crystal	symmetry	functional	result
Fe₄NiPt	Pmmm	DFT-r2SCAN	Fe 3d orbital occupancy per atom 6.7; centre of gravity of the occupied Fe 3d states with respect to the Fermi energy -3.10 eV; Ni 3d orbital occupancy per atom 8.8; centre of gravity of the occupied Ni 3d states with respect to the Fermi energy -2.60 eV; Pt 5d orbital occupancy per atom 9.0; centre of gravity of the occupied Pt 5d states with respect to the Fermi energy -4.04 eV
Pd₁₂Au₃Al	P4/mmm	DFT-r2SCAN	Pd 4d orbital occupancy per atom 9.3; centre of gravity of the occupied Pd 4d states with respect to the Fermi energy -2.43 eV; Au 5d orbital occupancy per atom 9.7; centre of gravity of the occupied Au 5d states with respect to the Fermi energy -4.03 eV; Al 3p orbital occupancy per atom 1.9; centre of gravity of the occupied Al 3p states with respect to the Fermi energy -3.93 eV
Ti3SnO8	Immm	DFT-r2SCAN	O 2p orbital occupancy per atom 4.9; centroid of the occupied O 2p PDOS (E_VBM = 0) -2.71 eV
TlAgSbBr₆	P3̄1c	r2SCAN+rVV10	Tl 6s orbital occupancy per atom 1.7; centre of gravity of the occupied Tl 6s states with respect to the Fermi energy -4.31 eV; Tl 6p orbital occupancy per atom 1.0; Ag 4d orbital occupancy per atom 9.8; centre of gravity of the occupied Ag 4d states with respect to the Fermi energy -2.63 eV; Sb 5s orbital occupancy per atom 1.9
SrCeCuTe3	Cmcm	r2SCAN+rVV10	Ce 5d orbital occupancy per atom 1.9; Ce 4f orbital occupancy per atom 1.3; centroid of the occupied Ce 4f PDOS (E_VBM = 0) -0.15 eV; Cu 3d orbital occupancy per atom 9.8; centroid of the occupied Cu 3d PDOS (E_VBM = 0) -2.39 eV; Te 5s orbital occupancy per atom 1.7
V₂Mn₃Ge₂	R3m	DFT-r2SCAN	V 3d orbital occupancy per atom 3.9; centre of gravity of the occupied V 3d states with respect to the Fermi energy -1.95 eV; Mn 3d orbital occupancy per atom 5.7; centre of gravity of the occupied Mn 3d states with respect to the Fermi energy -2.85 eV; Ge 4s orbital occupancy per atom 1.5; centre of gravity of the occupied Ge 4s states with respect to the Fermi energy -9.50 eV
Ti₂Co	Cmcm	DFT-r2SCAN	Ti 3d orbital occupancy per atom 3.0; centre of gravity of the occupied Ti 3d states with respect to the Fermi energy -1.75 eV; Co 3d orbital occupancy per atom 7.8; centre of gravity of the occupied Co 3d states with respect to the Fermi energy -2.57 eV
Ti₂Ni₂InBi	I4̄2d	DFT-r2SCAN	In 5p orbital occupancy per atom 2.7; centroid of the occupied In 5p PDOS (E_VBM = 0) -2.14 eV; Bi 6s orbital occupancy per atom 1.7; centroid of the occupied Bi 6s PDOS (E_VBM = 0) -11.74 eV; Bi 6p orbital occupancy per atom 3.8; centroid of the occupied Bi 6p PDOS (E_VBM = 0) -3.48 eV
SmRuGe	P4/nmm	DFT-r2SCAN	Sm 5d orbital occupancy per atom 2.1; centre of gravity of the occupied Sm 5d states with respect to the Fermi energy -2.17 eV; Ru 4d orbital occupancy per atom 7.4; centre of gravity of the occupied Ru 4d states with respect to the Fermi energy -2.28 eV; Ge 4s orbital occupancy per atom 1.3; centre of gravity of the occupied Ge 4s states with respect to the Fermi energy -9.11 eV
NiCoAs₂S₂	P2₁	DFT-r2SCAN	Ni 3d orbital occupancy per atom 8.7; centre of gravity of the occupied Ni 3d states with respect to the Fermi energy -2.80 eV; Co 3d orbital occupancy per atom 7.8; centre of gravity of the occupied Co 3d states with respect to the Fermi energy -2.13 eV; As 4s orbital occupancy per atom 1.8; centre of gravity of the occupied As 4s states with respect to the Fermi energy -11.20 eV
LiAcMgPt₂	I4̄m2	DFT-r2SCAN	Ac 6d orbital occupancy per atom 2.2; centre of gravity of the occupied Ac 6d states with respect to the Fermi energy -3.10 eV; Ac 5f orbital occupancy per atom 0.5; centre of gravity of the occupied Ac 5f states with respect to the Fermi energy -2.84 eV; Pt 5d orbital occupancy per atom 9.2; centre of gravity of the occupied Pt 5d states with respect to the Fermi energy -3.13 eV
Y2GaSbO7	Imma	DFT-r2SCAN	Sb 5s orbital occupancy per atom 0.7; centroid of the occupied Sb 5s PDOS (E_VBM = 0) -8.28 eV; Sb 5p orbital occupancy per atom 1.1; centroid of the occupied Sb 5p PDOS (E_VBM = 0) -5.08 eV; O 2p orbital occupancy per atom 5.0; centroid of the occupied O 2p PDOS (E_VBM = 0) -2.62 eV
Pt₂NiGe	Fmmm	DFT-r2SCAN	Ge 4p orbital occupancy per atom 2.7; centre of gravity of the occupied Ge 4p states with respect to the Fermi energy -5.42 eV
LaMg₃In₂	C2/m	DFT-r2SCAN	La 5d orbital occupancy per atom 2.4; centre of gravity of the occupied La 5d states with respect to the Fermi energy -1.83 eV; La 4f orbital occupancy per atom 0.1; centre of gravity of the occupied La 4f states with respect to the Fermi energy -1.13 eV; In 5s orbital occupancy per atom 1.4; centre of gravity of the occupied In 5s states with respect to the Fermi energy -5.77 eV
Y11Co4Al9	Cmmm	DFT-r2SCAN	Y 4d orbital occupancy per atom 2.2; centre of gravity of the occupied Y 4d states with respect to the Fermi energy -1.86 eV; Co 3d orbital occupancy per atom 7.9; centre of gravity of the occupied Co 3d states with respect to the Fermi energy -1.66 eV; Al 3p orbital occupancy per atom 2.3; centre of gravity of the occupied Al 3p states with respect to the Fermi energy -2.03 eV
Cu₈Sb	I4/mmm	DFT-r2SCAN	Cu 3d orbital occupancy per atom 9.8; centre of gravity of the occupied Cu 3d states with respect to the Fermi energy -3.16 eV; Sb 5s orbital occupancy per atom 1.7; centre of gravity of the occupied Sb 5s states with respect to the Fermi energy -10.18 eV; Sb 5p orbital occupancy per atom 3.9; centre of gravity of the occupied Sb 5p states with respect to the Fermi energy -4.77 eV